Computed values

According to PBEsol, WTaTi2N2 in P4mm has a volume per atom of 12 A^3/atom. At the r²SCAN level, Be2SrNa2F8 in R-3m shows a volume per atom of 11 A^3/atom. At the r2SCAN+rVV10 level, C11H10Cu2I2N2S in P-1 shows a volume per atom of 13 A^3/atom. According to r²SCAN, AlGa2AsSb2 in P3m1 has a volume per atom of 27 A^3/atom. At the PET-MAD-S 1.6 (machine-learned potential) level, Ba2Ir2Al7Cd in P2/m shows a volume per atom of 22 A^3/atom. According to rVV10, C8H10ClNO in P-1 has a volume per atom of 9 A^3/atom. At the PBEsol level, LuLiS2 in R-3m shows a volume per atom of 19 A^3/atom. According to HSE06+D3, C20Br14N4 in P-1 (at 3 GPa) has a volume per atom of 17 A^3/atom.